Within PBEsol+DMFT, Al6PtCo (space group R3m) is found to have a largest lasting moment of a d shell in the paramagnet of 0.595 μB, a largest instantaneous moment of a d shell of 1.541 μB and a mass enhancement of the quasiparticles of 1.421.
V2SSe3 (space group Pmn21) (+3% biaxial strain in the (001) plane, other dimensions held) was studied in PBEsol+DMFT, where its largest lasting moment of a d shell in the paramagnet equals 0.867 μB, its largest instantaneous moment of a d shell equals 1.968 μB and its mass enhancement of the quasiparticles equals 1.797.
Al2Ti3 (space group R-3m) was studied in PBEsol+DMFT, where its largest lasting moment of a d shell in the paramagnet equals 0.332 μB and its largest instantaneous moment of a d shell equals 1.683 μB.
Within PBEsol+DMFT, a neutral missing Rb atom in MnRbAs (space group P4/nmm) (24 atoms per supercell) is found to have a largest lasting moment of a d shell in the paramagnet of 3.301 μB and a largest instantaneous moment of a d shell of 3.521 μB.
Within PBEsol+DMFT, V2Mn3Al (space group P4/mmm) is found to have a largest lasting moment of a d shell in the paramagnet of 1.149 μB, a largest instantaneous moment of a d shell of 2.313 μB and a mass enhancement of the quasiparticles of 2.146.
Within PBEsol+DMFT, InCoTiZr (space group P4mm) is found to have a largest lasting moment of a d shell in the paramagnet of 0.311 μB, a largest instantaneous moment of a d shell of 1.633 μB and a mass enhancement of the quasiparticles of 1.273.
IrMoNb2O8 (space group Imm2) was studied in PBEsol+DMFT, where its largest lasting moment of a d shell in the paramagnet equals 0.895 μB and its largest instantaneous moment of a d shell equals 1.715 μB.
Within PBEsol+DMFT, InNb15 (space group Pm-3m) is found to have a largest lasting moment of a d shell in the paramagnet of 0.133 μB, a largest instantaneous moment of a d shell of 1.750 μB and a mass enhancement of the quasiparticles of 1.118.
Within PBEsol+DMFT, NiPd2 (100) (space group I4/mmm) (d_slab = 5.4 Å) is found to have a largest lasting moment of a d shell in the paramagnet of 0.921 μB and a largest instantaneous moment of a d shell of 1.060 μB.
MnCo10Ni (space group Pmm2) was studied in PBEsol+DMFT, where its largest lasting moment of a d shell in the paramagnet equals 1.016 μB, its largest instantaneous moment of a d shell equals 2.329 μB and its mass enhancement of the quasiparticles equals 1.988.
Within PBEsol+DMFT, pyrochlore Lu2V2O7 (space group Fd-3m) (+1.2% uniaxial strain along [110]) is found to have a largest lasting moment of a d shell in the paramagnet of 0.985 μB and a largest instantaneous moment of a d shell of 1.525 μB.
Within PBEsol+DMFT, Co4CO (space group Fdd2) (same cell size and shape as Co4CN) is found to have a largest lasting moment of a d shell in the paramagnet of 0.596 μB, a largest instantaneous moment of a d shell of 1.599 μB and a mass enhancement of the quasiparticles of 1.863.
SrNiGe3 (space group I4mm) was studied in PBEsol+DMFT, where its largest lasting moment of a d shell in the paramagnet equals 0.033 μB, its largest instantaneous moment of a d shell equals 0.973 μB and its mass enhancement of the quasiparticles equals 1.077.
palladium monotelluride (space group Fm-3m) was studied in PBEsol+DMFT, where its largest lasting moment of a d shell in the paramagnet equals 0.036 μB, its largest instantaneous moment of a d shell equals 0.779 μB and its mass enhancement of the quasiparticles equals 1.037.
Within PBEsol+DMFT, AlCuAgMn (space group F-43m) ((001) biaxial strain, ε = +2%) is found to have a largest lasting moment of a d shell in the paramagnet of 3.484 μB and a largest instantaneous moment of a d shell of 3.622 μB.
VPd3 (space group P63/mmc) was studied in PBEsol+DMFT, where its largest lasting moment of a d shell in the paramagnet equals 1.313 μB, its largest instantaneous moment of a d shell equals 2.273 μB and its mass enhancement of the quasiparticles equals 2.119.